Computed values

α-WCl6; optB86b-vdW; E_form: -1.1 eV atom⁻¹ [experiment: formation enthalpy -593.71 kJ/mol, or -0.87906 eV/atom (α, single crystal, 298.15 K, solution calorimetry)]
Cs2CaSnCl6 (space group Fm-3m); r²SCAN+rVV10; E_form: -2.2 eV atom⁻¹